Simulation summary

r2SCAN predicts that Ga3Ni4Y2Si (space group P-4m2) has a plasma frequency of 4.53 eV, a rms Fermi velocity of 4.96 ×10⁵ m/s, a resistivity times mean free path of 12.4 ×10⁻¹⁶ Ω m², a lowest plasma frequency of 3.62 eV, a highest plasma frequency of 4.92 eV and a resistivity times mean free path along best axis of 10.3 ×10⁻¹⁶ Ω m².
r2SCAN predicts that AlRuCoMn (space group F-43m) has a plasma frequency of 3.19 eV, a rms Fermi velocity of 3.56 ×10⁵ m/s and a resistivity times mean free path of 18.5 ×10⁻¹⁶ Ω m².